Calculated properties

| Crystal | Space group | Functional | Result |
|---|---|---|---|
| Mg3Ag2Bi | P4/mmm, no. 123 | r²SCAN | nearest neighbours (Mg–Ag) 2.86 Å; nearest neighbours (Mg–Bi) 3.35 Å |
| Ti2CuSb3 | P-4m2 | r²SCAN | nearest neighbours (Cu–Sb) 2.67 Å; nearest neighbours (Ti–Sb) 2.83 Å |
| La2Rh3Al9 | Cmcm, no. 63 | r²SCAN | nearest neighbours (Rh–Al) 2.61 Å; nearest neighbours (La–Al) 3.11 Å |
| Co2TaTe2 | Pnma, no. 62 | r²SCAN+rVV10 | nearest neighbours (Co–Co) 2.54 Å; nearest neighbours (Co–Ta) 2.55 Å; nearest neighbours (Co–Te) 2.57 Å |
| Ge3Te2Se | C2/m, no. 12 | r²SCAN+rVV10 | nearest neighbours (Ge–Se) 2.83 Å; nearest neighbours (Ge–Te) 2.90 Å |
| MgCd7O8 | P3m1, no. 156 | r²SCAN | nearest neighbours (Mg–O) 1.97 Å; nearest neighbours (Cd–O) 2.18 Å |
| CsLiGeP2 | C2/m | r²SCAN+rVV10 | nearest neighbours (Ge–P) 2.33 Å; nearest neighbours (Li–P) 2.41 Å; nearest neighbours (Cs–P) 3.54 Å |
| Chevrel-phase TmMo6S8 | - | r²SCAN | nearest neighbours (Mo–S) 2.41 Å; nearest neighbours (Tm–S) 2.66 Å |
| Ti4FeRu | Amm2, no. 38 | r²SCAN | nearest neighbours (Ti–Fe) 2.51 Å; nearest neighbours (Ti–Ru) 2.57 Å |
| ScV2B6 | P6/mmm, no. 191 | r²SCAN | nearest neighbours (B–B) 1.70 Å; nearest neighbours (V–B) 2.37 Å; nearest neighbours (Sc–B) 2.39 Å |
| MgPtTe | F-43m, no. 216 | r²SCAN | nearest neighbours (Mg–Pt) 2.75 Å; nearest neighbours (Pt–Te) 2.75 Å |
| NaICl6 | C2/c | r²SCAN+rVV10 | nearest neighbours (I–Cl) 2.48 Å; nearest neighbours (Na–Cl) 2.91 Å |
| SrMg2Pd | Cmcm, no. 63 | r²SCAN | nearest neighbours (Mg–Pd) 2.78 Å; nearest neighbours (Sr–Pd) 3.17 Å |
| In5S4 | Pa-3, no. 205 | r²SCAN+rVV10 | nearest neighbours (In–S) 2.48 Å; nearest neighbours (In–In) 2.76 Å |
| Y6Ag2C | P21/c, no. 14 | r²SCAN | nearest neighbours (Y–C) 2.44 Å; nearest neighbours (Y–Ag) 2.91 Å |
| Ba2IrPd3Sn4 | P-4m2, no. 115 | r²SCAN | nearest neighbours (Ir–Sn) 2.68 Å; nearest neighbours (Pd–Sn) 2.68 Å; nearest neighbours (Ba–Pd) 3.58 Å |
| Y5Ir4Pd | P4/mmm, no. 123 | r²SCAN | nearest neighbours (Y–Ir) 2.93 Å; nearest neighbours (Y–Pd) 3.04 Å |
| Na4Pb | I4/m | r²SCAN | nearest neighbours (Na–Na) 3.23 Å; nearest neighbours (Na–Pb) 3.31 Å |
| Ca8Ir2Pt | Cm, no. 8 | r²SCAN | nearest neighbours (Ca–Ir) 2.83 Å; nearest neighbours (Ca–Pt) 2.99 Å |
| kermesite (antimony oxysulfide) | - | r²SCAN+rVV10 | nearest neighbours (Sb–O) 2.02 Å; nearest neighbours (Sb–S) 2.44 Å |
| IrCuGaAl | Cmme, no. 67 | r²SCAN | nearest neighbours (Cu–Cu) 2.52 Å; nearest neighbours (Ga–Ga) 2.52 Å; nearest neighbours (Ir–Al) 2.53 Å |
| NbOF3 (niobium oxytrifluoride) | Aem2, no. 39 | r²SCAN+rVV10 | nearest neighbours (Nb–O) 1.82 Å; nearest neighbours (Nb–F) 1.87 Å |
| C16H16Cl2O2Sn | Cc, no. 9 | r²SCAN+rVV10 | nearest neighbours (H–C) 1.08 Å; nearest neighbours (C–O) 1.25 Å; nearest neighbours (C–C) 1.39 Å; nearest neighbours (C–Cl) 1.77 Å; nearest neighbours (Sn–C) 2.13 Å |
| Zr4Rh7Si6 | Im-3m, no. 229 | r²SCAN | nearest neighbours (Rh–Si) 2.47 Å; nearest neighbours (Zr–Rh) 2.84 Å |